Simulation summary

According to r2SCAN with spin–orbit coupling, conduction electrons in ScInO₃ (R3̄) has a S (900 K, doping 1e+18 cm⁻³) of -542 μV/K, a S (900 K, doping 1e+19 cm⁻³) of -345 μV/K and a S (900 K, doping 1e+20 cm⁻³) of -163 μV/K.
According to DD-RSH-CAM, a vanadium interstitial in zircon-type ScVO₄ (I4₁/amd) (remark: further charges may be stable) has a (5+/3+) defect level above the top of the valence band of 1.20 eV, a (5+/3+) defect level below the bottom of the conduction band of 4.44 eV, a (3+/2+) defect level above the top of the valence band of 2.49 eV, a (3+/2+) defect level below the bottom of the conduction band of 3.15 eV, a (2+/+) defect level above the top of the valence band of 2.85 eV and a (2+/+) defect level below the bottom of the conduction band of 2.78 eV.
At the r2SCAN level, NaCa₃RuO₆(011̄2) (R3̄c) shows a surface energy per unit area of 1.2 J m⁻².
At the PBEsol level, ZrLiGe (I4/mmm) shows a cell volume per atom of 17 Å^3/atom.
At the r2SCAN with HSE06 band edges level, Nb on Mo's site in Mo2O4(P2O7) (Pnma) (site 4c at 0.25 0.25 0.48) shows a number of unpaired electrons in the +2 charge state of 1, a number of unpaired electrons in the +1 charge state of 0.00 and a number of unpaired electrons in the -1 charge state of 0.00.
At the r2SCAN+rVV10 level, Rb₂CaH₄ (001) [I4/mmm]/B₄C (010) [Cm] shows a work per unit area to separate the interface into two free surfaces of 0.73 J m⁻², a shortest interatomic distance across the interface of 1.23 angstrom and a potential step due to the interface dipole of -2.94 eV.
According to DD-RSH-CAM, the H interstitial (Hᵢ) in CaIr₂P₂ (P3₂21) has a (+/0) defect level above the top of the valence band of 0.59 eV and a (+/0) defect level below the bottom of the conduction band of 0.00 eV.
According to r2SCAN, Zr3Ni6P5 (Pmmn) has a PDOS(EF) of zirconium 4d orbitals per eV per atom of Zr of 0.67, a PDOS(EF) of nickel 3d orbitals per eV per atom of Ni of 0.45 and a PDOS(EF) of phosphorus 3p orbitals per eV per atom of P of 0.20.